Task: estimate the DFT (r2SCAN) result for ScHfCo2Al4 (space group Amm2).
Answer: 44 component of the elastic stiffness tensor in Voigt notation 63.2 GPa, 55 component of the elastic stiffness tensor in Voigt notation 88.5 GPa and 66 component of the elastic stiffness tensor in Voigt notation 126 GPa

Q: What does DFT (r2SCAN) give for C3Hf2Zr (space group P-3m1, #164)?
A: The reflectance at 450 nm is 39 %, the reflectance at 550 nm is 43 %, the reflectance at 633 nm is 46 % and the reflectance at 650 nm is 46 %.